DFT results

At the r2SCAN level, Au1 Ge2 La1 Mg1 (space group #119) shows a unit cell volume (Z = 2) of 211.6 Å³.